First-principles data

MgHgSnPbP4 (I-4) | DFT-PBEsol | E_form: 0.0 eV/atom
Mg2IrGe (P6_3/mmc) | DFT-r2SCAN | E_form: -0.5 eV/atom
CuAu6Zn2 (P4_2/mnm) | DFT-r2SCAN | E_form: -0.1 eV/atom
chalconatronite (Na2Cu(CO3)2·3H2O) | r2SCAN+U+rVV10 | E_form: -1.4 eV/atom
Al6As5Sb (P3m1) | DFT (LDA) | E_form: -0.4 eV/atom
InAsSe (P2_1/m) | r2SCAN+rVV10 | E_form: -0.4 eV/atom
Y2MnNi3Ge4 (P-4m2) | DFT-r2SCAN | E_form: -0.7 eV/atom
Ba3MgZn8 (P3m1) | DFT-r2SCAN | E_form: -0.1 eV/atom
Na2Ni2NpS4 (C2/m) | DFT-r2SCAN | E_form: -1.2 eV/atom
helvine (Be3Mn4Si3O12S) | revPBE | E_form: -2.2 eV/atom
Mg2CuZn3 (P6_3/mmc) | DFT-r2SCAN | E_form: -0.2 eV/atom
Nb3TiMo4 (P4/mmm) | PET-OMat-S (machine-learned potential) | E_form: -0.1 eV/atom
Mg3Sc6Hf2Te16 (P-3m1) | r2SCAN+rVV10 | E_form: -1.2 eV/atom
BiPtO4 (P2) | r2SCAN+rVV10 | E_form: -0.9 eV/atom
MgAg2Sb (I4/mmm) | DFT-r2SCAN | E_form: -0.1 eV/atom
InAl3AsSb3 (Pm) | DFT-r2SCAN | E_form: -0.3 eV/atom